First-principles data

[DFT-r2SCAN] inverse spinel magnesium indium oxide (space group P4122, tetragonal): calculated smallest valence-to-conduction band separation at the same k-point = 2.12 eV
[GW (G0W0@r2SCAN)] LiHoS2 (space group R-3m) (remark: 4f levels left out): calculated smallest valence-to-conduction band separation at the same k-point = 4.71 eV, Z(VBM) = 0.78, CBM quasiparticle weight Z = 0.81